DFT results

When ordered Hg<sub>0.5</sub>Zn<sub>0.5</sub>F<sub>3</sub> (P-1) is calculated with r²SCAN, the interband imaginary permittivity ε″ at 0.5 eV is 16, the interband imaginary permittivity ε″ at 0.75 eV is 15, the interband imaginary permittivity ε″ at 1 eV is 12, the interband imaginary permittivity ε″ at 1.25 eV is 4.5, the interband imaginary permittivity ε″ at 1.5 eV is 2.5 and the interband imaginary permittivity ε″ at 2 eV is 6.1.